1. TiHfN2Cl2 (space group P2/m): r2SCAN+rVV10 volume of the conventional unit cell (12 atoms) 190.7 Å³
2. Ni4InSb (space group P-6m2): r2SCAN+rVV10 cell volume 80.58 Å³, number of atoms in the cell 6
3. Zn6SSe5 (space group Cm): r2SCAN conventional cell volume (24 atoms) 532.0 Å³
4. Sn3Rb2O7 (space group Pnma): r2SCAN cell volume (Z = 4) 710.9 Å³, volume per atom 14.81 Å³
5. W3C2O2 (space group R-3m): r2SCAN unit cell volume (hexagonal axes, 42 atoms) 466.6 Å³
6. Co2Y3Si2 (space group Pbcm): PBE cell volume 530.0 Å³, number of formula units Z 4
7. MgCl2 (space group P4_2/mnm): SCAN unit cell volume 129.2 Å³, number of atoms in the cell 6
8. Cu4BaSb2 (space group R-3m): r2SCAN cell volume (hexagonal axes, 21 atoms) 431.1 Å³
9. Ti8Ge2C3N3 (space group P-3m1): r2SCAN cell volume V 182.4 Å³, number of atoms in the cell 16, volume per atom 11.40 Å³
10. K6Li2MnMo6O24·12H2O (space group R-3m): r2SCAN+U+rVV10 cell volume (hexagonal axes) 2513 Å³, number of atoms in the cell 225, volume per atom 11.17 Å³
11. fcc Cu: r2SCAN cell volume V 45.91 Å³, number of atoms in the cell 4
12. YCd2PO6 (space group R-3): PBEsol volume of the unit cell (hexagonal axes, Z = 3) 333.6 Å³
13. Zn11Sr (space group I4_1/amd): r2SCAN cell volume (48 atoms) 763.2 Å³
14. InGeI3 (space group R-3): r2SCAN+rVV10 volume of the unit cell (hexagonal axes, 30 atoms) 1177 Å³, volume per atom 39.23 Å³
15. Nb3Mn5Co3Ga (space group P3m1): r2SCAN cell volume V 148.9 Å³, number of atoms in the cell 12
16. PtNaPS4 (space group I4/mcm): PET-OMAD-S+D3(BJ) (machine-learned potential) unit cell volume (Z = 4) 585.4 Å³, volume per atom 20.91 Å³